Computed values

According to HSE06, the cobalt iron fluoride CoFeF₆ [R-3] has a net magnetic moment per formula unit of 1.00 μB.

According to r2SCAN+rVV10, the tungsten nickel phosphide WNi₃P₄ [P-6m2] has a net magnetic moment per formula unit of 0.00 μB.

At the PBEsol+SOC level, MnZn₁₂ intermetallic [Im-3] (remark: another spin order may be lower) shows a net magnetic moment per formula unit of 2.64 μB.

According to r2SCAN, Ca5Cr2N7 [P-1] has a net magnetic moment per formula unit of 0.00 μB.

According to PBEsol, TiSi₃C₃Sn [P3m1] has a net magnetic moment per formula unit of 0.28 μB.

At the HSEsol level, BiCuS2 [Pnma] shows a net magnetic moment per formula unit of 0.00 μB.

According to r2SCAN, Ni₄Ga₃Al intermetallic [R3] has a net magnetic moment per formula unit of 0.00 μB.

At the r2SCAN level, the potassium bismuth titanium oxide KBiTi₂O₆ [Amm2] shows a net magnetic moment per formula unit of 0.00 μB.

According to r2SCAN+rVV10, chalcopyrite CuBS₂ has a net magnetic moment per formula unit of 0.00 μB.

According to r2SCAN, MgFeIr₂ intermetallic [Fm-3m] has a net magnetic moment per formula unit of 4.19 μB.

According to r2SCAN, CdSn3Ta2O9 [Cm] has a net magnetic moment per formula unit of 0.00 μB.

According to r2SCAN+rVV10, the thallium gallium chromium telluride Tl₃GaCr₂Te₆ [C2/m] has a net magnetic moment per formula unit of 5.98 μB.

At the r2SCAN level, Mn₂IrCo₂PtAl₂ [P-4m2] shows a net magnetic moment per formula unit of 9.21 μB.

At the r2SCAN level, the zirconium manganese copper silicide ZrMnCuSi₂ [I-4m2] shows a net magnetic moment per formula unit of 0.00 μB.

According to r2SCAN, δ-Mg(BH₄)₂ has a net magnetic moment per formula unit of 0.00 μB.

At the r2SCAN level, Sr2CuPtO5 [Cmmm] (remark: the magnetic order is undecided) shows a net magnetic moment per formula unit of 0.37 μB.

At the r2SCAN+D3 level, the lanthanum magnesium hydride La₂MgH₂ [I4/mmm] shows a net magnetic moment per formula unit of 0.00 μB.

At the WC level, VMoCo₄ intermetallic [C2/m] (remark: another spin order may be lower) shows a net magnetic moment per formula unit of 2.62 μB.

According to r2SCAN, Ba₆Os₂ON₆ [R-3] (remark: the magnetic order is undecided) has a net magnetic moment per formula unit of 2.00 μB.

According to PBEsol, RhNiCu₂ intermetallic [I-4m2] (remark: another spin order may be lower) has a net magnetic moment per formula unit of 1.06 μB.

According to r2SCAN+rVV10, the hafnium tin boride Hf₃SnB [Pm-3m] has a net magnetic moment per formula unit of 0.00 μB.

At the r2SCAN level, the protactinium vanadium sulfide Pa₄VS₅ [R-3m] (remark: the magnetic order is undecided) shows a net magnetic moment per formula unit of 0.43 μB.

At the r2SCANh level, Zn₂SnGeP₄ [I-4] shows a net magnetic moment per formula unit of 0.00 μB.

According to r2SCAN, CsRu₂Ir₂Ga₂As₂ [P-4m2] has a net magnetic moment per formula unit of 0.00 μB.